Computed values

Task: estimate the r2SCAN+rVV10 result for amorphous TiO2–Nb2O5–Bi2O3–TeO2 (44.2 mol% TiO2, 6.1 mol% Nb2O5, 4.4 mol% Bi2O3, 45.3 mol% TeO2) (remark: a learned potential made the glass; this method failed its lab check; its conductivities tend to be low).
Answer: Allen-Feldman thermal conductivity (100 K) 0.331 W/(m K), Allen-Feldman thermal conductivity (150 K) 0.457 W/(m K), Allen-Feldman thermal conductivity (200 K) 0.549 W/(m K), Allen-Feldman thermal conductivity (250 K) 0.617 W/(m K), Allen-Feldman thermal conductivity (400 K) 0.730 W/(m K) and Allen-Feldman thermal conductivity (500 K) 0.767 W/(m K)

Task: estimate the r2SCAN+rVV10 result for amorphous As50Te33Ga17 (remark: a learned potential made the glass; this method failed its lab check; its conductivities tend to be low).
Answer: Allen-Feldman thermal conductivity (100 K) 0.138 W/(m K), Allen-Feldman thermal conductivity (150 K) 0.146 W/(m K), Allen-Feldman thermal conductivity (200 K) 0.149 W/(m K), Allen-Feldman thermal conductivity (250 K) 0.151 W/(m K), Allen-Feldman thermal conductivity (400 K) 0.153 W/(m K) and Allen-Feldman thermal conductivity (500 K) 0.153 W/(m K)